Simulation summary

| compound | symmetry | theory | result |
|---|---|---|---|
| Ta3GaC | Cmcm, no. 63 | DFT-r2SCAN | conventional cell volume (20 atoms) 291.6 Å³; volume per atom 14.58 Å³ |
| ZrTi3O8 | C222, no. 21 | DFT-PBE | conventional cell volume (24 atoms) 297.3 Å³ |
| Li6SiWSe8 | P-42m, no. 111 | DFT-PBE | conventional cell volume (16 atoms) 487.3 Å³; volume per atom 30.46 Å³ |
| Hf2ZrTi2Os5Ir5Al5 | C2, no. 5 | DFT-r2SCAN | conventional cell volume 595.6 Å³; number of formula units Z 2 |
| LiCrNbO4 | P4322 | PET-OMat-S (machine-learned potential) | conventional cell volume (28 atoms) 335.2 Å³ |
| Pb2ZnSnSe4 | P2/m, no. 10 | PET-OMAD-S (machine-learned potential) | conventional cell volume 201.1 Å³; number of formula units Z 1 |
| Sn4S2SeTe | Pm, no. 6 | rev-vdW-DF2 | conventional cell volume 222.0 Å³; number of formula units Z 1; volume per atom 27.76 Å³ |
| hcp Cd | P63/mmc | DFT-PBEsol | conventional cell volume 42.85 Å³; number of atoms in the cell 2 |
| Mg2Zn2SSe3 | P3m1, no. 156 | DFT-PBEsol | conventional cell volume 186.5 Å³; number of formula units Z 1 |
| Mo2IrAl9 | P312 | PET-MAD-S 1.6 (machine-learned potential) | conventional cell volume (12 atoms) 179.1 Å³; volume per atom 14.93 Å³ |
| CdMnGe | P4/nmm, no. 129 | MACE-MPA-0 (machine-learned potential) | conventional cell volume 105.2 Å³; number of formula units Z 2 |
| Heusler Ru2MnGa | - | DFT-r2SCAN | conventional cell volume 211.7 Å³; number of formula units Z 4; volume per atom 13.23 Å³ |